Calculated properties

Task: estimate the DFT-PBEsol result for WMoCGe (P3m1).
Answer: density of states within about 0.2 eV of the Fermi level 0.368 states/eV per atom, mean Fermi velocity 4.563 10⁵ m/s, shear modulus (Hill average) 162.5 GPa, Young's modulus (Hill average) 407.3 GPa, elastic constant C11 431.8 GPa and elastic constant C12 173.6 GPa